DFT results

Be<sub>2</sub>SnSiAs<sub>4</sub> [No. 82], substitutional aluminum on the beryllium site, Wyck. 2c, x/a = 0, y/b = 0.5, z/c = 0.25 by r2SCAN with HSE06 band edges → (+1/0) thermodynamic transition level above the valence band edge 1.29 eV, (+1/0) thermodynamic transition level below the conduction band edge 0.03 eV
CaY<sub>2</sub>HfO<sub>6</sub> [No. 146] by r²SCAN → CBM effective mass 0.61 m_e
HfTiMn2 [Fm-3m] by r²SCAN → spectral position of the reflectivity minimum 630 nm, reflectance R(λ<sub>dip</sub>) 34 %
Pt<sub>2</sub>Si(112) (I4/mmm)/LaTaO<sub>4</sub>(100) (P2<sub>1</sub>/c) by r2SCAN+rVV10 (remark: this method failed a lab check: work of separation) → work of separation (WoS) 1.31 J m⁻²
Zn<sub>3</sub>BeSe<sub>4</sub> [No. 121], substitutional nitrogen on the selenium site, growth conditions giving the lowest defect formation energy by r2SCAN with HSE06 band edges → defect formation energy at mid-gap 2.18 eV
Ti<sub>3</sub>BeP<sub>2</sub> [No. 62] by r²SCAN → volume 13.2 Å3/atom
NbB<sub>2</sub> [No. 194] by PBEsol → volume 9.7 Å3/atom
ZnRu$_5$Sc$_2$B$_2$ [P4/mbm, no. 127] by r²SCAN → imaginary part of the dielectric constant due to interband transitions at 0.5 eV 90, imaginary part of the dielectric constant due to interband transitions at 0.75 eV 44, imaginary part of the dielectric constant due to interband transitions at 1 eV 51, imaginary part of the dielectric constant due to interband transitions at 1.25 eV 32, imaginary part of the dielectric constant due to interband transitions at 1.5 eV 20, imaginary part of the dielectric constant due to interband transitions at 2 eV 14